Calculated properties

With DFT (r2SCAN), we obtain for rhombohedral CoPd3 (R-3m) an ε″ (interband, 0.5 eV) of 78, an ε″ (interband, 0.75 eV) of 64, an ε″ (interband, 1 eV) of 44, an ε″ (interband, 1.25 eV) of 37, an ε″ (interband, 1.5 eV) of 28 and an ε″ (interband, 2 eV) of 21.
With r2SCAN+rVV10, we obtain for rhombohedral Zr2CBi2 (R-3m) a worst-axis resistivity scaling figure of merit ρ_0 × λ of 132 ×10⁻¹⁶ Ω m².
Calculations on trigonal HfTiAs2 (P-3m1) with DFT (r2SCAN) yield an orbital-resolved DOS at E_F for Hf 5d (eV⁻¹ per Hf atom) of 0.81, an orbital-resolved DOS at E_F for Ti 3d (eV⁻¹ per Ti atom) of 1.50, an orbital-resolved DOS at E_F for As 4s (eV⁻¹ per As atom) of 0.004 and an orbital-resolved DOS at E_F for As 4p (eV⁻¹ per As atom) of 0.058.
Calculations on monoclinic In3Al3Se2Te4 (Cm) ((001)-plane biaxial strain: +1%, cell clamped out of plane) with r2SCAN+D3(BJ) yield a computed electronic band gap of 1.53 eV.
Calculations on a Mg substitutional on Sc in rhombohedral scandium carbodiimide (Sc2(CN2)3) (R-3c) (chemical potential limit: equilibrium with host decomposition phases) with r2SCAN with HSE06 band edges (remark: further charges may be stable) yield a charge-state 0 formation energy (E_F at the VB maximum) of 2.17 eV and a charge-state -1 formation energy (E_F at the VB maximum) of 3.18 eV.
Calculations on mobile holes (h⁺) in NaCl-type scandium phosphide with r2SCAN+SOC (remark: The undoped crystal's own electrons and holes change the coefficient by 10 μV/K or more up to 10²¹ per cm³ at 300 K, up to 10²¹ at 600 K and up to 10²¹ at 900 K, and the second set's often at heavier doping and lower temperature too. Those values, of which some even have their sign reversed, hang on the overlap, and on giving electrons and holes the same relaxation time. r2SCAN can close a real gap. HSE06 gives these bands no gap) yield a peak relaxation-time-normalized power factor at 900 K of 0.0080 ×10¹⁰ W/(m K² s).
With r2SCAN+rVV10, we obtain for a NbP (001)/Mn3Ga (001) junction a shortest distance across the interface of 2.51 angstrom.
Calculations on monoclinic Hf2TeS6 (C2/m) with r2SCAN+SOC (remark: The undoped crystal's own electrons and holes change the coefficient by 10 μV/K or more up to 10¹⁸ per cm³ at 900 K, and the second set's often at heavier doping and lower temperature too. Those values hang on the gap, and on giving electrons and holes the same relaxation time. r2SCAN usually makes a gap too narrow. HSE06 gives these bands a gap of 1.75 eV) yield a n_i(900 K) of 5.2e+16 cm^-3.